First-principles data

At the HSE06+BSE level, SrO (space group P63/mmc) (biaxially strained by +1% in the (11-20) plane) shows a median optical transition energy of 7.740 eV.

At the TASK level, YbFCl (space group P4/nmm) (3 GPa) (remark: 4f levels left out) shows a median optical transition energy of 13.10 eV.

At the HSE06+BSE level, MoSe2 (space group P-6m2) (1.5 GPa) shows a median optical transition energy of 3.730 eV.

At the TASK level, Ba2BiTaO6 (space group C2/m) (+1.5% [001] uniaxial strain, lateral dimensions fixed) shows a median optical transition energy of 8.105 eV.

At the r2SCAN level, Pd3ZnO6 (space group Cmmm) (-1.5% [010] uniaxial strain, lateral dimensions fixed) shows a median optical transition energy of 2.767 eV, an energy relative to the unstrained structure of 3.005 meV atom⁻¹ and a σ (uniaxial, tension positive) of -5.501 GPa.

At the HSE06 level, Pb3SnSeSTe2 (space group Pm) ((2,2) superlattice) (remark: doubtful: the cells may differ in a second way, such as a distortion that only some of them made, so their differences needn't come from the stated change) shows a median optical transition energy of 2.687 eV.

According to DD-RSH-CAM, SrPbH2O2ClBr (space group P3m1) ((1,1) superlattice) has a median optical transition energy of 10.41 eV.